{"formula": "TlCu3Se2", "sg": "C2/m", "xc": "r2SCAN meta-GGA", "cell volume [Å³]": 472.3, "number of atoms in the cell": 24}
{"formula": "YSc2GaN4", "sg": "P4/mmm", "xc": "DFT-LDA", "volume of the unit cell (8 atoms) [Å³]": 91.80}
{"formula": "Y4AlIn3O12", "sg": "P-1", "xc": "r2SCAN meta-GGA", "cell volume V (20 atoms) [Å³]": 246.3, "volume per atom [Å³]": 12.32}
{"formula": "LuIn2GaO6", "sg": "P-6m2", "xc": "MACE-MPA-0 (machine-learned potential)", "cell volume V [Å³]": 131.8, "number of formula units Z": 1}
{"formula": "CdZn2Se3", "sg": "Cmc21", "xc": "r2SCAN+rVV10", "unit cell volume [Å³]": 582.0, "number of formula units Z": 4}
{"formula": "VFe", "sg": "Pm-3m", "xc": "r2SCAN meta-GGA", "conventional cell volume (2 atoms) [Å³]": 25.32}
{"formula": "Nb2AlGa", "sg": "P2/c", "xc": "DFT (PBEsol)", "volume of the conventional unit cell [Å³]": 262.6, "number of formula units Z": 4}
{"formula": "Sc2InAlN4", "sg": "Pmmm", "xc": "AM05", "cell volume V [Å³]": 86.96, "number of formula units Z": 1}
{"formula": "Ag2InSbSe4", "sg": "C2", "xc": "HSE06 hybrid DFT", "unit cell volume [Å³]": 475.9, "number of formula units Z": 2}
{"formula": "TiAu2Zn", "sg": "P4/mmm", "xc": "SevenNet-l3i5 (machine-learned potential)", "conventional cell volume (Z = 1) [Å³]": 66.79}
{"formula": "ZrGe2SiO8", "sg": "P2/m", "xc": "DFT (PBEsol)", "unit cell volume [Å³]": 118.0, "number of formula units Z": 1}
{"formula": "SrPd2Ge2", "sg": "I4/mmm", "xc": "SevenNet-l3i5 (machine-learned potential)", "volume of the conventional unit cell [Å³]": 204.7, "number of formula units Z": 2}